Q: What does r²SCAN give for chlorine on an interstitial interface site of a NiSi(101) film on Si(111) (1.95 x 10^14 cm^-2) (remark: another sort of site lies lower; a lone dopant may differ; an idealized interface; this method failed its lab check)?
A: The segregation energy (from the interior of Si) is -2.23 eV, the segregation energy (from the interior of NiSi) is -4.54 eV, the partition energy (inside NiSi less inside Si) is 2.31 eV and the shift of the electron barrier (doped less clean) is 0.21 eV.